AgCuO2 (C2/m), holes
functional: HSE06 + spin-orbit coupling
maximum S²σ/τ at 300 K: 30 ×10¹⁰ W/(m K² s)
maximum S²σ/τ at 600 K: 67 ×10¹⁰ W/(m K² s)
maximum S²σ/τ at 900 K: 90 ×10¹⁰ W/(m K² s)